First-principles data

Zr₂GeO₆ [I4/mmm] by DFT (r2SCAN) => unit-cell volume (Z = 2) 187.7 Å³
Ga3AlBN5 [R3m] by DFT (r2SCAN) => unit-cell volume (hexagonal axes, Z = 3) 304.2 Å³
YSb₂O₄Cl [P4/mmm] by DFT (PBEsol) => cell volume V 121.4 Å³, number of atoms in the cell 8
ZrNb₄Mn₅ [P4/mmm] by DFT (PBEsol) => volume of the conventional unit cell (10 atoms) 141.8 Å³
Co₂PtRuSi₄ [Pm] by DFT-LDA => unit cell volume (Z = 1) 99.74 Å³, volume per atom 12.47 Å³
Cs₅CoSeO₂ [P4/mmm] by MACE-MPA-0 (machine-learned potential) => volume of the conventional unit cell (9 atoms) 341.1 Å³
La2SbI2 [P-3m1] by rev-vdW-DF2 => unit cell volume 194.5 Å³, number of atoms in the cell 5
La₅Mo₂O₁₂ [C2/m] by DFT (r2SCAN) => conventional cell volume (38 atoms) 581.0 Å³
Ba2Sr2BiSb [Imm2] by DFT (PBEsol) => unit cell volume (Z = 2) 478.9 Å³
KLi₃S₂ [R3̄m] by DFT (PBEsol) => cell volume (hexagonal axes, 18 atoms) 327.9 Å³
Ni4BSi [P4/mmm] by DFT (r2SCAN) => unit-cell volume (Z = 1) 64.19 Å³
Ba₂SrMg [Cmmm] by hybrid DFT (HSE06) => unit cell volume (Z = 2) 418.2 Å³
wüstite (FeO) by DFT (PBEsol) => volume of the conventional unit cell 76.52 Å³, number of atoms in the cell 8
Sr₂GaNbO₆ [I4/m] by DFT (r2SCAN) => unit-cell volume (20 atoms) 245.2 Å³, volume per atom 12.26 Å³
Ba₄Mg₂In₂SiGe₃ [Fmm2] by DFT (PBEsol) => volume of the conventional unit cell 1446 Å³, number of atoms in the cell 48
YbIn₂Sn [P4/mmm] by DFT (r2SCAN) => cell volume 99.60 Å³, number of atoms in the cell 4, volume per atom 24.90 Å³
In₈Bi₄Se₃S [C222] by PET-OMat-S (machine-learned potential) => unit cell volume 912.9 Å³, number of atoms in the cell 32
WMo₂ [P3̄m1] by PET-OMAD-S (machine-learned potential) => cell volume 46.39 Å³, number of atoms in the cell 3
BaCaGe [Pnma] by DFT (r2SCAN) => cell volume (Z = 4) 400.0 Å³
La₂Ir [P3̄m1] by rev-vdW-DF2 => unit-cell volume (Z = 1) 101.4 Å³
NaMn₂AcF₈ [I4̄] by r²SCAN+U => unit-cell volume 346.3 Å³, number of formula units Z 2, volume per atom 14.43 Å³
Mg₂BN₂Cl [C2/c] by WC => unit-cell volume 357.1 Å³, number of atoms in the cell 24, volume per atom 14.88 Å³
YInW2N6 [Pbcn] by DFT (r2SCAN) => volume of the unit cell (Z = 4) 591.2 Å³
Ti₂W₃Re₂Os [R3̄m] by DFT (r2SCAN) => unit cell volume (hexagonal axes, 24 atoms) 364.8 Å³
Sr₂AgP [R3̄m] by TM => unit cell volume (hexagonal axes, 12 atoms) 383.9 Å³
Si₄GeC₃ [P3m1] by DFT-LDA => volume of the unit cell (8 atoms) 101.5 Å³
PdCd₂ [P3̄m1] by hybrid DFT (HSE06) => volume of the conventional unit cell (Z = 1) 57.21 Å³
Ga2AlN3 [P63mc] by MACE-MPA-0 (machine-learned potential) => cell volume V 136.3 Å³, number of formula units Z 2, volume per atom 11.36 Å³
Ga2Sb2Te5 [C2/m] by rev-vdW-DF2 => cell volume V 535.7 Å³, number of atoms in the cell 18
NbO [P6̄m2] by DFT (PBE) => volume of the conventional unit cell (2 atoms) 22.62 Å³
K2TeCl4 [I4/mmm] by vdW-DF2 => cell volume V 447.3 Å³, number of formula units Z 2, volume per atom 31.95 Å³
BaPd2AsBi [Fmmm] by DFT (PBEsol) (remark: doubtful: it relaxed to a cell whose proportions differ from the given one's by over 8%) => cell volume (40 atoms) 925.0 Å³, volume per atom 23.12 Å³